Computed values

We ran r²SCAN on BaLaCu10 (Pmmm) and found that its bulk resistivity times mean free path along the axis where the product is largest is 20.6 ×10⁻¹⁶ Ω m².